WTi2C3 (Amm2) by r²SCAN -> theoretical band gap 0.00 eV
Cu2HgSiS4 (I-42m) by HSE -> theoretical band gap 1.65 eV
Pr3Pt4 (R-3) by r²SCAN (remark: 4f levels left out) -> theoretical band gap 0.00 eV
Fe4Ni5Rh2 (P-1) by HSE -> theoretical band gap 0.00 eV
LaCuSeTe (R-3m) by GW (G0W0 from r2SCAN) -> theoretical band gap 1.08 eV
Li4CrO5 (C2/c) by HSE -> theoretical band gap 2.56 eV
Mg3CdS4 (P-43m), -2.25% uniaxial strain along [001] by HSEsol -> theoretical band gap 3.68 eV
Ti3Co (I-42m) by r²SCAN -> theoretical band gap 0.00 eV [experiment: Ti3Co (phase not stated): band gap = 0 eV (a metal, no gap)]
Chevrel-phase MgMo3Se4 (P-1) by HSE -> theoretical band gap 1.92 eV
Ag2CuAl3 (Pm) by HSE -> theoretical band gap 0.00 eV
AuBi3 (P21/m) by r2SCAN+rVV10 -> theoretical band gap 0.00 eV
rhombohedral BaTiO3, at 5 GPa by SCAN0 -> theoretical band gap 4.57 eV [experiment: BaTiO3 (tetragonal, P4mm) at ambient pressure: band gap = 3.3 eV]
cubic KTaO3, +0.5% biaxial strain in the (110) plane by HSEsol -> theoretical band gap 3.37 eV [experiment: unstrained KTaO3 (perovskite, Pm-3m): band gap = 3.5 eV]
Li4Lu2O5 (Cmmm) by HSE -> theoretical band gap 4.42 eV
ZnBe2N2 (I4/mmm) by r2SCANh -> theoretical band gap 2.90 eV
AsNO (P32) by DD-RSH-CAM -> theoretical band gap 4.84 eV